r²SCAN gives barium uranate (BaUO$_{4}$) (R-3m, no. 166) a mass density of 8.12 g/cm³, an energy relative to the most stable decomposition products of 79 meV atom⁻¹ and an E$_{coh}$ of 6.51 eV/atom. As measured, BaUO4 (orthorhombic, Pbcm) has a density of 7.56 g/cm³ (298 K).